Computed values

[PBEsol+DMFT] Sr2Rh4CuSb3 [P-4m2]: Sommerfeld coefficient γ = 17.81 mJ/(mol K²)
[PBEsol+DMFT] TaWMoAs3 [R3]: Sommerfeld coefficient γ = 8.934 mJ/(mol K²)
[PBEsol+DMFT] CoAlGe(100) surface [P4/nmm], t_film = 9.7 Å: Sommerfeld coefficient γ = 6.087 mJ/(mol K²)
[PBEsol+DMFT] Zr2Fe8SiGe3 [Amm2]: Sommerfeld coefficient γ = 95.42 mJ/(mol K²)
[PBEsol+DMFT] VIr2Zn [P4/mmm], under 2 GPa: Sommerfeld coefficient γ = 9.436 mJ/(mol K²)
[PBEsol+DMFT] CoPt2 [Immm]: Sommerfeld coefficient γ = 45.12 mJ/(mol K²)
[PBEsol+DMFT] Fe6BSi2 [P-62m]: Sommerfeld coefficient γ = 221.04 mJ/(mol K²)
[PBEsol+DMFT] Mg3TiAg4 [P4/mmm], same cell size and shape as Mg3ScAg4: Sommerfeld coefficient γ = 16.560 mJ/(mol K²)
[PBEsol+DMFT] Pd4Ni [I4/m]: Sommerfeld coefficient γ = 33.485 mJ/(mol K²)
[PBEsol+DMFT] VSn3Se8 [P-3m1], biaxial ε∥ = -0.75%, (0001) plane: Sommerfeld coefficient γ = 48.96 mJ/(mol K²)
[PBEsol+DMFT] AgNi8In3 [R3m], on the lattice of AgCu8In3: Sommerfeld coefficient γ = 75.66 mJ/(mol K²)
[PBEsol+DMFT] inverse perovskite Ti3AlN, ε_[001] = +3.6%, uniaxial: Sommerfeld coefficient γ = 8.595 mJ/(mol K²)
[PBEsol+DMFT] V4W3 [C2/m]: Sommerfeld coefficient γ = 19.110 mJ/(mol K²)
[PBEsol+DMFT] PdNi6 [C2/m]: Sommerfeld coefficient γ = 179.76 mJ/(mol K²)
[PBEsol+DMFT] Co2Pd2Ni [I4mm], (110) surface, 3.7 Å film: Sommerfeld coefficient γ = 176.75 mJ/(mol K²)
[PBEsol+DMFT] RuFe2ZnC [P4/mmm], under 15 GPa: Sommerfeld coefficient γ = 62.75 mJ/(mol K²)
[PBEsol+DMFT] RbTiBr3 [P63/mmc], biaxial ε∥ = -2.4%, (11-20) plane: Sommerfeld coefficient γ = 46.260 mJ/(mol K²)
[PBEsol+DMFT] BaMnRhP2 [I-4m2]: Sommerfeld coefficient γ = 8.430 mJ/(mol K²)
[PBEsol+DMFT] Pd8AgAu [P2/m]: Sommerfeld coefficient γ = 47.22 mJ/(mol K²)
[PBEsol+DMFT] Ir3Rh2(110) surface [I4/mmm], t_film = 3.8 Å: Sommerfeld coefficient γ = 28.825 mJ/(mol K²)
[PBEsol+DMFT] TiS [P63/mmc], +4.5% shear strain between [11-20] and [1-100]: Sommerfeld coefficient γ = 3.384 mJ/(mol K²)
[PBEsol+DMFT] TaNi [P4/nmm]: Sommerfeld coefficient γ = 2.866 mJ/(mol K²)
[PBEsol+DMFT] cubic Laves phase TaCo2: Sommerfeld coefficient γ = 19.485 mJ/(mol K²)
[PBEsol+DMFT] Co3Ag2Cu3 [P3m1]: Sommerfeld coefficient γ = 101.12 mJ/(mol K²)